Calculated properties

Q: What does PET-MAD-S 1.6 (machine-learned potential) give for chalcopyrite InCuTe2?
A: The conventional cell volume (16 atoms) is 484.5 Å³ and the volume per atom is 30.28 Å³.

Task: estimate the r2SCAN-L result for PtCoMg2Sb2 (space group P-4m2).
Answer: conventional cell volume 117.2 Å³ and number of atoms in the cell 6

Q: What does r2SCAN give for Mo6Al (space group C2/m)?
A: The conventional cell volume (Z = 2) is 217.3 Å³.

Q: What does r2SCAN give for UNTe (space group P4/nmm)?
A: The conventional cell volume (Z = 2) is 131.3 Å³ and the volume per atom is 21.89 Å³.

Q: What does r2SCAN+rVV10 give for Ba3GeO (space group Pm-3m)?
A: The conventional cell volume is 152.8 Å³ and the number of formula units Z is 1.

Task: estimate the r2SCAN+rVV10 result for MnC2N4 (space group P-3m1).
Answer: conventional cell volume (7 atoms) 78.40 Å³

Q: What does rev-vdW-DF2 give for AlAuOSe (space group P4/nmm)?
A: The conventional cell volume (Z = 2) is 127.3 Å³.

Q: What does r2SCAN give for Pr2Co15Ga2 (space group R-3m)?
A: The conventional cell volume (hexagonal axes, 57 atoms) is 759.2 Å³.

Task: estimate the PBEsol result for BaMgGaSn2 (space group I-4m2).
Answer: conventional cell volume (10 atoms) 277.3 Å³

Q: What does MACE-MPA-0 (machine-learned potential) give for Sc2RePt3Si4 (space group P-4m2)?
A: The conventional cell volume is 164.7 Å³, the number of formula units Z is 1 and the volume per atom is 16.47 Å³.

Q: What does PET-OMAD-S (machine-learned potential) give for Bi2Mg4AsPO12 (space group Amm2)?
A: The conventional cell volume (40 atoms) is 511.8 Å³.

Task: estimate the r2SCAN result for PbCuY (space group P63/mmc).
Answer: conventional cell volume (Z = 2) 135.7 Å³ and volume per atom 22.62 Å³

Q: What does rigid-ion Morse (force field) give for Sn2MgO5 (space group Cmcm)?
A: The conventional cell volume (Z = 4) is 415.6 Å³ and the volume per atom is 12.99 Å³.

Task: estimate the PBEsol result for WO3 (space group P21/c).
Answer: conventional cell volume (16 atoms) 215.6 Å³

Task: estimate the r2SCAN+U result for CeNa3Br6 (space group R3).
Answer: conventional cell volume (hexagonal axes, 30 atoms) 965.1 Å³ and volume per atom 32.17 Å³

Task: estimate the MACE-MPA-0 (machine-learned potential) result for SnGe5 (space group Cmc21).
Answer: conventional cell volume 605.8 Å³ and number of atoms in the cell 24

Q: What does r2SCAN give for MnSrN2 (space group P21)?
A: The conventional cell volume (16 atoms) is 224.6 Å³.

Task: estimate the PET-OMAD-S (machine-learned potential) result for rock-salt PbS.
Answer: conventional cell volume 205.9 Å³ and number of formula units Z 4

Task: estimate the r2SCAN result for AgBSe2 (space group I-42d).
Answer: conventional cell volume 305.9 Å³ and number of formula units Z 4

Q: What does HSEsol give for NbTiGe2Si2 (space group C2)?
A: The conventional cell volume is 176.1 Å³ and the number of atoms in the cell is 12.

Q: What does r2SCAN+SOC give for Ta3HfBe8 (space group Fmmm)?
A: The conventional cell volume is 562.5 Å³, the number of atoms in the cell is 48 and the volume per atom is 11.72 Å³.

Task: estimate the PBEsol result for Bi3Sc4Se (space group Cmmm).
Answer: conventional cell volume (Z = 2) 393.3 Å³

Task: estimate the GFN1-xTB (tight binding) result for ZrSSe (space group P3m1) (remark: doubtful: it relaxed to a cell whose proportions differ from the given one's by over 8%).
Answer: conventional cell volume (3 atoms) 68.96 Å³

Task: estimate the MACE-MPA-0 (machine-learned potential) result for ZnMg5Se6 (space group Cmmm).
Answer: conventional cell volume 494.4 Å³ and number of atoms in the cell 24